{"compound": "FePt₂Ge", "space_group": "No. 69", "method": "r²SCAN", "mean atoms-in-molecules (AIM) basin volume for Pt [Å³]": 17.8, "mean atoms-in-molecules (AIM) basin volume for Fe [Å³]": 10.4, "mean atoms-in-molecules (AIM) basin volume for Ge [Å³]": 12.2}